First-principles data

| crystal | symmetry | functional | result |
|---|---|---|---|
| tetragonal MoTa7 | #139 | SevenNet-0 (machine-learned potential) | volume of the conventional unit cell (16 atoms) 286.1 Å³ |
| tetragonal CrS | #131 | DFT (r2SCAN) | unit cell volume (4 atoms) 80.68 Å³ |
| BaSrTi2O6 | Fm-3m | hybrid DFT (HSE06) | cell volume V (40 atoms) 488.8 Å³; volume per atom 12.22 Å³ |
| NbV2Pb6 | C222 | DFT (PBEsol) | cell volume V 401.3 Å³; number of atoms in the cell 18 |